| Compound | Symmetry | Theory | Undoped Seebeck coefficient at 900 K in the density-of-states scattering model [μV/K] |
|---|---|---|---|
| tetragonal silver indium gallium selenide (Ag3InGa2Se6) | I-4, tetragonal | HSE06 with spin–orbit coupling | -671 |